Calculated properties

With r2SCAN+D4, we obtain for A15 V3Si a spin moment of vanadium of 0.18 μB.